Within PBEsol, Rh2 Y1 in Fd-3m is found to have a K0 of 173 GPa.

RhSb3 in Im-3 was studied in r2SCAN+rVV10, where its K0 equals 102 GPa. Measurements on RhSb3 (Im-3) find a bulk modulus of 95 GPa (skutterudite).

Sb1 Si1 V1 in P4/nmm was studied in PBE, where its K0 equals 128 GPa.

Ge1 O2 Pt1 in R-3m was studied in PET-OMat-S (machine-learned potential), where its K0 equals 141 GPa.

Ga2CS in R3m was studied in PBE, where its K0 equals 75 GPa.

Al2 As1 In1 P2 in I-4m2 was studied in LDA, where its K0 equals 79 GPa.

Mo1 Ni1 Si1 in Cmcm was studied in r2SCAN, where its K0 equals 266 GPa.

KAg2BaTe4 in I4mm was studied in r2SCAN, where its K0 equals 30 GPa.

Within PBEsol, Al1 B3 N4 in P-4m2 (-0.75% isotropic strain within the (100) plane) is found to have a K0 of 337 GPa.

Within PBEsol, antiperovskite Ca3NSb (under uniaxial strain of +0.8% in the [001] direction) is found to have a K0 of 61 GPa.

Nb1 O6 Rb2 Ta1 in Pmm2 was studied in r2SCAN, where its K0 equals 64 GPa.

Al2 Ni1 Re1 in I4/mmm was studied in r2SCAN, where its K0 equals 198 GPa.